First-principles data

| compound | symmetry | method | remark | result |
|---|---|---|---|---|
| Li<sub>4</sub>CoF<sub>6</sub> (lithium cobalt fluoride) | Cmcm, orthorhombic | HSE06 | - | calculated least direct gap 5.44 eV |
| ErNa<sub>2</sub>O<sub>8</sub>PW | Ibca, orthorhombic | HSE06 | 4f levels left out | calculated least direct gap 6.48 eV; calculated band gap with spin-orbit coupling 6.43 eV; calculated least direct gap with spin-orbit coupling 6.43 eV |